Task: estimate the DFT (r2SCAN) result for WRh3 (space group #194) (absolute temperature 600 K).
Answer: median free path ℓ of the phonons that carry heat 9.7 nm, median phonon group velocity (heat-carrying modes) 2.3 km s⁻¹ and median relaxation time of heat-carrying phonons 4.9 ps

Task: estimate the DFT (r2SCAN) result for LaSbO4 (space group C2/c) (at 600 K).
Answer: median free path ℓ of the phonons that carry heat 17 nm, median phonon group velocity (heat-carrying modes) 3.0 km s⁻¹ and median relaxation time of heat-carrying phonons 5.0 ps

Q: What does DFT (r2SCAN) give for BaAg2O4 (space group #88) (absolute temperature 300 K)?
A: The median free path ℓ of the phonons that carry heat is 72 nm, the median phonon group velocity (heat-carrying modes) is 2.3 km s⁻¹ and the median relaxation time of heat-carrying phonons is 26 ps.

Task: estimate the r2SCAN+rVV10 result for SbOF3 (space group #2) (absolute temperature 300 K).
Answer: median free path ℓ of the phonons that carry heat 19 nm, median phonon group velocity (heat-carrying modes) 1.8 km s⁻¹ and median relaxation time of heat-carrying phonons 10 ps

Q: What does DFT (r2SCAN) give for Sc2TiO5 (space group Cmcm) (at 600 K)?
A: The median free path ℓ of the phonons that carry heat is 15 nm, the median phonon group velocity (heat-carrying modes) is 4.2 km s⁻¹ and the median relaxation time of heat-carrying phonons is 2.9 ps.

Q: What does DFT (r2SCAN) give for BaCu2Si2O7 (space group #62) (absolute temperature 300 K)?
A: The median free path ℓ of the phonons that carry heat is 24 nm, the median phonon group velocity (heat-carrying modes) is 2.6 km s⁻¹ and the median relaxation time of heat-carrying phonons is 9.6 ps.

Task: estimate the DFT (r2SCAN) result for BaCrSe2F (space group #11) (absolute temperature 300 K).
Answer: median free path ℓ of the phonons that carry heat 20 nm, median phonon group velocity (heat-carrying modes) 2.0 km s⁻¹ and median relaxation time of heat-carrying phonons 8.9 ps

Task: estimate the r2SCAN+rVV10 result for SrCa2Se3 (space group P-3m1) (at 300 K).
Answer: median free path ℓ of the phonons that carry heat 29 nm, median phonon group velocity (heat-carrying modes) 2.2 km s⁻¹ and median relaxation time of heat-carrying phonons 13 ps

Task: estimate the r2SCAN+rVV10 result for Cu2SiTe3 (space group #9) (absolute temperature 300 K).
Answer: median free path ℓ of the phonons that carry heat 150 nm, median phonon group velocity (heat-carrying modes) 2.1 km s⁻¹ and median relaxation time of heat-carrying phonons 65 ps

Q: What does DFT (r2SCAN) give for Na4TlIn3O8 (space group #166) (absolute temperature 300 K)?
A: The median free path ℓ of the phonons that carry heat is 41 nm, the median phonon group velocity (heat-carrying modes) is 2.9 km s⁻¹ and the median relaxation time of heat-carrying phonons is 13 ps.

Task: estimate the r2SCAN+rVV10 result for Nb2NiSe2S4 (space group #12) (absolute temperature 600 K).
Answer: median free path ℓ of the phonons that carry heat 43 nm, median phonon group velocity (heat-carrying modes) 2.9 km s⁻¹ and median relaxation time of heat-carrying phonons 12 ps

Task: estimate the r2SCAN+U+rVV10 result for CoZrBr6 (space group #15) (absolute temperature 300 K).
Answer: median free path ℓ of the phonons that carry heat 16 nm, median phonon group velocity (heat-carrying modes) 1.5 km s⁻¹ and median relaxation time of heat-carrying phonons 9.4 ps

Q: What does r2SCAN+rVV10 give for BiSbTe2S (space group #160) (absolute temperature 300 K)?
A: The median free path ℓ of the phonons that carry heat is 22 nm, the median phonon group velocity (heat-carrying modes) is 1.5 km s⁻¹ and the median relaxation time of heat-carrying phonons is 15 ps.

Task: estimate the DFT (r2SCAN) result for Lu3Au3Sb4 (space group #220) (absolute temperature 300 K).
Answer: median free path ℓ of the phonons that carry heat 37 nm, median phonon group velocity (heat-carrying modes) 1.6 km s⁻¹ and median relaxation time of heat-carrying phonons 20 ps

Task: estimate the r2SCAN+U result for NaCrF4 (space group #14) (absolute temperature 300 K).
Answer: median free path ℓ of the phonons that carry heat 6.8 nm, median phonon group velocity (heat-carrying modes) 2.6 km s⁻¹ and median relaxation time of heat-carrying phonons 2.7 ps

Q: What does DFT (r2SCAN) give for beta-RuP4 (space group P-1) (at 300 K)?
A: The median free path ℓ of the phonons that carry heat is 130 nm, the median phonon group velocity (heat-carrying modes) is 4.4 km s⁻¹ and the median relaxation time of heat-carrying phonons is 26 ps.

Q: What does DFT (r2SCAN) give for LaBS3 (space group #33) (absolute temperature 300 K)?
A: The median free path ℓ of the phonons that carry heat is 29 nm, the median phonon group velocity (heat-carrying modes) is 2.5 km s⁻¹ and the median relaxation time of heat-carrying phonons is 9.6 ps.

Q: What does r2SCAN+U+rVV10 give for Mn5O9F (space group #1) (absolute temperature 300 K)?
A: The median free path ℓ of the phonons that carry heat is 71 nm, the median phonon group velocity (heat-carrying modes) is 4.9 km s⁻¹ and the median relaxation time of heat-carrying phonons is 15 ps.

Task: estimate the r2SCAN+U result for MgFeTi4O10 (space group #38) (absolute temperature 600 K).
Answer: median free path ℓ of the phonons that carry heat 23 nm, median phonon group velocity (heat-carrying modes) 3.9 km s⁻¹ and median relaxation time of heat-carrying phonons 4.5 ps

Q: What does DFT (r2SCAN) give for OsSbTe (space group P21/c) (at 600 K)?
A: The median free path ℓ of the phonons that carry heat is 40 nm, the median phonon group velocity (heat-carrying modes) is 2.4 km s⁻¹ and the median relaxation time of heat-carrying phonons is 17 ps.

Q: What does r2SCAN+U give for Mg2NiTa2O8 (space group C2/c) (at 600 K)?
A: The median free path ℓ of the phonons that carry heat is 17 nm, the median phonon group velocity (heat-carrying modes) is 2.8 km s⁻¹ and the median relaxation time of heat-carrying phonons is 5.9 ps.

Task: estimate the r2SCAN+U result for LiMnO(AsO4) (space group #2) (absolute temperature 600 K).
Answer: median free path ℓ of the phonons that carry heat 9.5 nm, median phonon group velocity (heat-carrying modes) 3.8 km s⁻¹ and median relaxation time of heat-carrying phonons 2.6 ps

Q: What does DFT (r2SCAN) give for MnAl2Se3S (space group #1) (absolute temperature 600 K)?
A: The median free path ℓ of the phonons that carry heat is 52 nm, the median phonon group velocity (heat-carrying modes) is 2.5 km s⁻¹ and the median relaxation time of heat-carrying phonons is 19 ps.

Q: What does DFT (r2SCAN) give for WC-type zirconium monotelluride (absolute temperature 300 K)?
A: The median free path ℓ of the phonons that carry heat is 51 nm, the median phonon group velocity (heat-carrying modes) is 2.5 km s⁻¹ and the median relaxation time of heat-carrying phonons is 18 ps.

Q: What does r2SCAN+rVV10 give for Cs2Y2PaSe6 (space group #12) (absolute temperature 600 K)?
A: The median free path ℓ of the phonons that carry heat is 7.5 nm, the median phonon group velocity (heat-carrying modes) is 1.7 km s⁻¹ and the median relaxation time of heat-carrying phonons is 4.7 ps.

Task: estimate the r2SCAN+rVV10 result for AgSn2As3 (space group Cc) (at 300 K).
Answer: median free path ℓ of the phonons that carry heat 110 nm, median phonon group velocity (heat-carrying modes) 1.8 km s⁻¹ and median relaxation time of heat-carrying phonons 54 ps

Q: What does r2SCAN+U give for Mg7NiSi4O16 (space group #2) (absolute temperature 600 K)?
A: The median free path ℓ of the phonons that carry heat is 12 nm, the median phonon group velocity (heat-carrying modes) is 4.5 km s⁻¹ and the median relaxation time of heat-carrying phonons is 2.7 ps.

Q: What does r2SCAN+U give for BaMoSbO6 (space group P312) (at 600 K)?
A: The median free path ℓ of the phonons that carry heat is 6.4 nm, the median phonon group velocity (heat-carrying modes) is 2.5 km s⁻¹ and the median relaxation time of heat-carrying phonons is 2.9 ps.

Task: estimate the r2SCAN+rVV10 result for CsFe2S3 (space group #63) (absolute temperature 300 K).
Answer: median free path ℓ of the phonons that carry heat 14 nm, median phonon group velocity (heat-carrying modes) 2.0 km s⁻¹ and median relaxation time of heat-carrying phonons 6.2 ps

Q: What does DFT (r2SCAN) give for CoPS (space group Pbca) (at 600 K)?
A: The median free path ℓ of the phonons that carry heat is 31 nm, the median phonon group velocity (heat-carrying modes) is 4.3 km s⁻¹ and the median relaxation time of heat-carrying phonons is 7.9 ps.

Q: What does r2SCAN+rVV10 give for Rb2TiP2 (space group #72) (absolute temperature 600 K)?
A: The median free path ℓ of the phonons that carry heat is 3.8 nm, the median phonon group velocity (heat-carrying modes) is 2.7 km s⁻¹ and the median relaxation time of heat-carrying phonons is 1.2 ps.

Q: What does r2SCAN+U give for β-chromium arsenate (absolute temperature 300 K)?
A: The median free path ℓ of the phonons that carry heat is 73 nm, the median phonon group velocity (heat-carrying modes) is 3.6 km s⁻¹ and the median relaxation time of heat-carrying phonons is 17 ps.